Simulation summary

* NbBO4 (space group I41/amd, No. 141): MPB, on r2SCAN with the gap of HSE06 shortest wavelength at which a waveguide's dispersion is anomalous 557 nm
* Sr4LaO(BO3)3 (space group Cm, No. 8), conduction electrons: r2SCAN+SOC Seebeck coefficient at 900 K (doping 1e+18 per cm³) -579 μV/K, Seebeck coefficient at 900 K (doping 1e+19 per cm³) -382 μV/K, Seebeck coefficient at 900 K (doping 1e+20 per cm³) -196 μV/K, Seebeck coefficient at 900 K (doping 1e+21 per cm³) -55 μV/K
* PdAu2Sn2Sb2 (space group C2/m, No. 12): DFT (r2SCAN) resistivity times mean free path along worst axis 19.0 ×10⁻¹⁶ Ω m²
* C17H13FN2OS (space group P-1, No. 2): r2SCAN+rVV10 energy above hull 225 meV/atom, cohesive energy 5.20 eV/atom, density 1.54 g/cm³